Hf2PSe2 [#166] / PBEsol+SOC / phonon energy at which the cumulative resistivity at 77 K reaches 50% of its total: 11 meV
A15 V3Sb [Pm-3n] / PBEsol+SOC / phonon energy at which the cumulative resistivity at 77 K reaches 50% of its total: 17 meV